First-principles data

Within r²SCAN, Co6InSb (#123) is found to have a unit-cell volume of 107.1 Å³ and a number of formula units Z of 1.

Tl2MgF4 (I4/mmm) was studied in r²SCAN, where its unit-cell volume (Z = 2) equals 227.8 Å³ and its volume per atom equals 16.27 Å³.

Within HSE06, LaTiNO2 (#24) is found to have a unit-cell volume of 242.9 Å³ and a number of atoms in the cell of 20.

Within WC, CaZrIr2Al (I-4m2) is found to have a unit-cell volume (10 atoms) of 199.4 Å³.

Within r2SCAN+rVV10, Sr3AgBi3 (#12) is found to have a unit-cell volume (Z = 4) of 931.3 Å³ and a volume per atom of 33.26 Å³.

NbTaW2 (#35) was studied in GGA-PBE, where its unit-cell volume equals 136.8 Å³ and its number of atoms in the cell equals 8.

Within rVV10, Nb2Se5 (Pmmn) is found to have a unit-cell volume (Z = 2) of 454.7 Å³.

Hg3STe2 (P63mc) was studied in GGA-PBEsol, where its unit-cell volume equals 376.5 Å³ and its number of atoms in the cell equals 12.

B1 vanadium monocarbide was studied in GGA-PBEsol, where its unit-cell volume equals 69.76 Å³ and its number of atoms in the cell equals 8.

Within GGA-PBEsol, CaMnAl6 (#123) is found to have a unit-cell volume of 150.4 Å³, a number of atoms in the cell of 8 and a volume per atom of 18.80 Å³.

Within HSE06, AuSnSb2 (Cmmm) is found to have a unit-cell volume of 205.1 Å³ and a number of formula units Z of 2.

Li9Al13Cr6O30 (#10) was studied in r2SCAN+U, where its unit-cell volume (58 atoms) equals 520.8 Å³.

GaSbOS2 (#129) was studied in rVV10, where its unit-cell volume equals 195.9 Å³ and its number of formula units Z equals 2.

TbRh2B2C (I4/mmm) was studied in GGA-PBEsol, where its unit-cell volume equals 144.2 Å³ and its number of formula units Z equals 2.

Within r2SCAN+rVV10, YC7I2 (#12) is found to have a unit-cell volume (Z = 4) of 695.2 Å³.

AgIn2AsTe2 (#119) was studied in r²SCAN, where its unit-cell volume equals 385.0 Å³ and its number of atoms in the cell equals 12.

GaAs (gallium(III) arsenide) was studied in bond-order (force field), where its unit-cell volume (8 atoms) equals 181.7 Å³ and its volume per atom equals 22.71 Å³.

CrCuTe4 (#10) was studied in GGA-PBEsol, where its unit-cell volume equals 147.6 Å³, its number of atoms in the cell equals 6 and its volume per atom equals 24.60 Å³.

Mg2ScCr3O8 (#5) was studied in r2SCAN+U, where its unit-cell volume (Z = 4) equals 601.4 Å³ and its volume per atom equals 10.74 Å³.

Within GGA-PBEsol, Cs3SO4Br (#215) is found to have a unit-cell volume of 268.5 Å³ and a number of atoms in the cell of 9.

Within r²SCAN, Zr4ZnIn (#12) is found to have a unit-cell volume of 257.1 Å³ and a number of atoms in the cell of 12.

LaBi2O4Cl (#123) was studied in GGA-PBEsol, where its unit-cell volume (8 atoms) equals 139.4 Å³ and its volume per atom equals 17.42 Å³.

Within MACE-MPA-0 (machine-learned potential), RuCo (R-3m) (remark: not the ground state) is found to have a unit-cell volume (hexagonal axes, 6 atoms) of 75.52 Å³.

Within GGA-PBE, normal spinel magnesium orthostannate (#227) is found to have a unit-cell volume (56 atoms) of 666.6 Å³.

Ta4Mo3 (#160) was studied in PET-OMAD-S (machine-learned potential), where its unit-cell volume (hexagonal axes, Z = 3) equals 346.8 Å³ and its volume per atom equals 16.52 Å³.

Cu4CoPtNi2 (#123) was studied in GGA-PBEsol, where its unit-cell volume (8 atoms) equals 92.18 Å³.

Within MACE-MPA-0 (machine-learned potential), YScO3 (Pm-3m) is found to have a unit-cell volume (5 atoms) of 64.86 Å³.

Within rigid-ion Morse (force field), tetragonal BTO (#99) (remark: doubtful) is found to have a unit-cell volume (5 atoms) of 64.13 Å³.

Within GGA-PBEsol, PbS2O5 (#14) is found to have a unit-cell volume of 469.7 Å³, a number of atoms in the cell of 32 and a volume per atom of 14.68 Å³.

Cr3NbHf2N6 (#156) was studied in SevenNet-0 (machine-learned potential), where its unit-cell volume (Z = 1) equals 122.9 Å³ and its volume per atom equals 10.24 Å³.

Within r²SCAN, LaCd2HgSi (#107) is found to have a unit-cell volume of 233.8 Å³ and a number of formula units Z of 2.

Within SevenNet-0 (machine-learned potential), TiIrAl2 (#119) is found to have a unit-cell volume (8 atoms) of 119.6 Å³ and a volume per atom of 14.94 Å³.